[r²SCAN with HSE06 band edges] BeTe(001)–VNi2 interface (remark: this method failed its lab check): Φ_Bn = 2.29 eV, Φ_Bp = 0.12 eV